Computed values

Ga3Al4P6As in R3m; r2SCAN+rVV10; unit cell volume (hexagonal axes): 866.2 Å³; number of atoms in the cell: 42
AsCl3 in R-3; rev-vdW-DF2; volume of the unit cell (hexagonal axes): 685.7 Å³; number of atoms in the cell: 24; volume per atom: 28.57 Å³
lanthanum metaborate in R3; HSE06; conventional cell volume (hexagonal axes, Z = 3): 261.0 Å³; volume per atom: 8.700 Å³
NbW2 in Cmmm; PBE; volume of the unit cell (12 atoms): 200.3 Å³; volume per atom: 16.69 Å³
BiAlS3 in P21/m; r2SCAN; volume of the conventional unit cell: 236.8 Å³; number of atoms in the cell: 10
Hf3ZrRh2 in P4/mmm; r2SCAN; conventional cell volume: 113.5 Å³; number of formula units Z: 1; volume per atom: 18.92 Å³
NiAuSnSb in P3m1; PBEsol; unit cell volume (4 atoms): 78.14 Å³; volume per atom: 19.53 Å³
Li3Mn2Cr3S8 in P-3m1; r2SCAN+rVV10; unit cell volume: 252.6 Å³; number of atoms in the cell: 16